crystal & symmetry & system & method & result & experimental value \\
\hline
GaAl6P4As3 & R3m & +2% biaxial strain in the (11-20) plane, other dimensions held & DFT (PBEsol) & min. optical phonon freq. at Γ (imag. as negative) 44.32 cm⁻¹ & - \\
Mg2ScZrAu2Cu2 & P-4m2 & - & DFT (PBEsol) & min. optical phonon freq. at Γ (imag. as negative) 37.13 cm⁻¹; phonon contribution to the basal-plane electrical resistivity at 300 K 32.22 uOhm cm; phonon-limited electrical resistivity ρ$_{c}$ at 300 K 27.90 uOhm cm; λ$_{ep}$ 0.572; conduction-electron mean free path at 300 K 4.188 nm & - \\
ordered Cd$_{0.75}$Zn$_{0.25}$Te & Amm2 & -3% uniaxial strain along [100] & DFT (PBEsol) & min. optical phonon freq. at Γ (imag. as negative) 25.85 cm⁻¹ & - \\
Cr3Si-type Ti$_{3}$Pt & - & at 1.5 GPa & SevenNet-0 (machine-learned potential) & min. optical phonon freq. at Γ (imag. as negative) 72.75 cm⁻¹ & - \\
ordered In$_{0.5}$GaAl$_{0.5}$O$_{3}$ & R$\bar{3}$ & at 10 GPa & DFT (PBEsol) & min. optical phonon freq. at Γ (imag. as negative) 117.5 cm⁻¹; mean κ$_{lat}$ (T = 300 K) 8.979 W/mK; lattice thermal conductivity κ$_{⊥}$ (normal to c) at 300 K 9.542 W/mK; average lattice thermal conductivity of the isotopically pure crystal at 300 K 8.999 W/mK & - \\
RbAgC$_{2}$ & P4/mmm & - & DFT (PBEsol) & min. optical phonon freq. at Γ (imag. as negative) 41.70 cm⁻¹; average high-frequency dielectric constant 3.390; mean long-wavelength refractive index 1.841; optical birefringence (extraordinary minus ordinary) 0.509 & - \\
ordered InP$_{0.6}$As$_{0.4}$ & C2 & - & DFT (PBEsol) & min. optical phonon freq. at Γ (imag. as negative) 63.25 cm⁻¹ & - \\
silver thioaluminate (AgAlS$_{2}$) & P3m1 & +1.5% biaxial strain in the (0001) plane & DFT (PBEsol) & min. optical phonon freq. at Γ (imag. as negative) 48.30 cm⁻¹; average high-frequency dielectric constant 7.964; mean long-wavelength refractive index 2.822; optical birefringence (extraordinary minus ordinary) 0.145 & unstrained AgAlS2 (chalcopyrite, I-42d): refractive index = 2.3 \\